Simulation summary

- tetragonal copper selenophosphate (space group I-42m, #121): SCAN (remark: doubtful: it includes the strain energy of another functional's geometry) formation energy -0.17 eV atom⁻¹